Computed values

Calculations on the 99Ru Mössbauer spectrum of monoclinic La3RuI3 [P2_1/m] with r²SCAN+rVV10 yield a Ru IS vs. Ru metal of 0.50 mm/s, a Ru quadrupole coupling constant of 1.05 mm/s, a ruthenium electric field gradient (V_zz) of 13.6 ×10²¹ V/m² and an asymmetry parameter of the electric field gradient at Ru of 0.39.